DFT results

With r²SCAN+rVV10, we obtain for Ag2GaAlTe4 [I-4] an average QTAIM atomic volume of Ag of 25.0 Å^3, an average QTAIM atomic volume of Ga of 18.0 Å^3, an average QTAIM atomic volume of Al of 8.6 Å^3 and an average QTAIM atomic volume of Te of 41.3 Å^3.
With r²SCAN+rVV10, we obtain for MnC₁₀O₂N₈H₈ [P1̄, no. 2] an in-plane electron effective mass of 2.2 m₀, a m*_DOS (electrons) of 5.0 m₀, a conduction band effective density of states N_c at 300 K of 2.8e+20 cm⁻³, an energy of the next same-spin conduction band above the lowest conduction band of 0.07 eV, a hole effective mass m_h* of 12 m₀ and a hole mass m_h along the layers of 8.0 m₀.
Calculations on CaPb2PuO6 [P21/c] with r²SCAN yield a mean atomic volume of 15.8 Å³/atom.
With r²SCAN, against HSE06's band edges, we obtain for Sn on Bi's site in Bi24V2O41 [P222] a donor CTL below the CB minimum of 0.60 eV, an acceptor ionisation energy (E_A − E_V) of 2.20 eV and a distance of the deepest charge transition level from the closer band edge of 0.60 eV.
With PBEsol, we obtain for Mg₇In [Fm3̄m, no. 225] (remark: without LO-TO splitting) a highest-frequency Γ mode without LO–TO splitting of 256 cm⁻¹.
Calculations on β-WB [Cmcm, no. 63] with r²SCAN yield an orientation-averaged linear CTE (100 K) of 2.8 ×10⁻⁶ K⁻¹, an orientation-averaged linear CTE (200 K) of 4.5 ×10⁻⁶ K⁻¹, an orientation-averaged linear CTE (300 K) of 5.6 ×10⁻⁶ K⁻¹, an orientation-averaged linear CTE (400 K) of 6.2 ×10⁻⁶ K⁻¹, an orientation-averaged linear CTE (500 K) of 6.5 ×10⁻⁶ K⁻¹ and an orientation-averaged linear CTE (700 K) of 6.9 ×10⁻⁶ K⁻¹. As measured, WB (I41/amd) has a linear thermal expansion coefficient of 6.9 10⁻⁶/K (293 to 2478 K, approximate).
With r²SCAN, we obtain for Er4CuS3 [Cmmm] a theoretical density of 8.30 g/cm³, a decomposition energy (negative if stable) of 37 meV atom⁻¹ and a DOS(E_F) of 0.57 per eV per atom.
With r²SCAN, we obtain for Sc4IrGe8 [Pmm2] a number of electrons in occupied 4p states per Ge atom of 2.8 and an occupied Ge 4p band center relative to the Fermi level of -3.39 eV.
With HSEsol, we obtain for YAgGe [P6₃mc, no. 186] a density of states within about 0.2 eV of the Fermi energy of 0.097 states/eV per atom.
With r²SCAN+rVV10, we obtain for RbCuScSe3 [Cmcm] a Cu 3d partial density of states at the Fermi level per eV per Cu atom of 0.86, a Sc 3d partial density of states at the Fermi level per eV per Sc atom of 0.15 and a Se 4p partial density of states at the Fermi level per eV per Se atom of 0.82.
With RPA, we obtain for D022 TaAl₃ (structure relaxed at the r²SCAN level) a heat of formation of -0.35 eV per atom. Experiment gives it a formation enthalpy of -95.3 kJ/mol (298 K, Knudsen effusion mass spectrometry).
With PBEsol, we obtain for Pb₄SnSe₂Te₃ [R3m, no. 160] (remark: doubtful: the gap is so narrow that the bands may be inverted) an electron band mass of 0.11 m₀.